NbPt₄Se₈Te₂ (P3m1), 0.5 GPa / PBEsol+DMFT / γ 15.57 mJ/(mol K²)
Fe₇Ni₃ (C2/m), uniaxial [001] strain of +2%, laterally clamped / PBEsol+DMFT / γ 221.6 mJ/(mol K²)
1T-NbSe2 (P-3m1) / PBEsol+DMFT / γ 4.773 mJ/(mol K²) [measured: NbSe2 (2H, P63/mmc): Sommerfeld coefficient = 18.51 mJ/(mol K²)]
Ti₄O₅ (I4/m), biaxially strained by +2% in the (100) plane, cell otherwise fixed / PBEsol+DMFT / γ 14.688 mJ/(mol K²)
TiTaNb₂C₂ (P3m1) / PBEsol+DMFT / γ 10.968 mJ/(mol K²)
GdPd₂Si₂ (I4/mmm) / PBEsol+DMFT / γ 4.865 mJ/(mol K²)
TiCoGe (Pnma) / PBEsol+DMFT / γ 7.299 mJ/(mol K²)
TiAuZn₂ (F4̄3m) / PBEsol+DMFT / γ 5.448 mJ/(mol K²)